## monoclinic Au4PdSn (C2/m)
r2SCAN meta-GGA results
electronic density of states at the Fermi level N(EF): 0.32 per eV per atom

## monoclinic CrSe2Sn (P2_1/m)
r2SCAN+rVV10 results
electronic density of states at the Fermi level N(EF): 0.33 per eV per atom

## monoclinic Cu2FeZn8 (C2/m)
r2SCAN meta-GGA results
electronic density of states at the Fermi level N(EF): 0.25 per eV per atom

## orthorhombic NiPTe (Pbcn)
r2SCAN+rVV10 results
electronic density of states at the Fermi level N(EF): 0.27 per eV per atom